{"formula": "CuInZrTe3", "sg": "P21/m, monoclinic", "xc": "r²SCAN+rVV10 shifted to the HSE06 gap", "refractive index at 589 nm at 7° to the c axis": 4.54, "refractive index along the b axis at 589 nm": 4.17, "refractive index at 589 nm nearly parallel to a*": 4.53}
{"formula": "InSbS", "sg": "C2/m, monoclinic", "case": "sheet, thickness of 2 layers", "xc": "rVV10", "cleaving energy [J/m2]": 0.4}
{"formula": "MoNi3", "sg": "Pmmm, orthorhombic", "xc": "HSE06", "remark": "without LO-TO splitting", "highest optical phonon frequency at Γ [1/cm]": 284}
{"formula": "LiBrF4", "sg": "I-4, tetragonal", "xc": "r²SCAN + spin-orbit coupling", "spin splitting of the valence band [meV]": 0.00, "energy separation of the spin-split conduction bands [meV]": 4, "CB spin-splitting coefficient α [eV Å]": 0.06}
{"formula": "MnAlCr4S8", "sg": "F-43m, cubic", "xc": "r²SCAN", "unscreened Drude plasma energy [eV]": 2.02, "lowest plasmon energy [eV]": 20.79, "opaque-surface solar absorptance α_sol [%]": 74, "luminous transmittance of a 10 nm thick film [%]": 59, "avg. Im ε_inter for λ from 800 to 2500 nm": 2.3}
{"formula": "MnFeGa2", "sg": "Fm-3m", "case": "on the lattice of MnFeAl2", "xc": "PBEsol", "average DOS within approximately ±0.2 eV of the Fermi level [states/eV per atom]": 1.049, "⟨v_F⟩ [10⁵ m/s]": 2.137, "spin polarization near the Fermi level [%]": -70.81, "largest local magnetic moment (spin contribution) [Bohr magnetons]": 2.243}
{"formula": "C10H16Cu2I2NP", "sg": "P-1", "xc": "r²SCAN+rVV10", "nearest-neighbour H–C distance [Å]": 1.08, "nearest-neighbour N–C distance [Å]": 1.34, "nearest-neighbour C–P distance [Å]": 1.83, "nearest-neighbour N–Cu distance [Å]": 1.98, "nearest-neighbour Cu–P distance [Å]": 2.17, "nearest-neighbour Cu–I distance [Å]": 2.62}
{"formula": "AlSiTe3", "sg": "P-31m", "xc": "r²SCAN + spin-orbit coupling", "spin splitting of the valence band [meV]": 0.00, "valence-band spin-splitting coefficient α [eV Å]": 0.00, "energy separation of the spin-split conduction bands [meV]": 0.00, "CB spin-splitting coefficient α [eV Å]": 0.00}